Calculated properties

Q: What does r2SCAN meta-GGA give for RuOsSi2 [Fm-3m]?
A: The ρ(300 K) for 8 nm × 8 nm wire from r2SCAN is 19.4 μΩ cm.

Q: What does rev-vdW-DF2 give for AuCu3-type LaPd3 (remark: doubtful)?
A: The mean Fermi speed is 7.386 10⁵ m/s.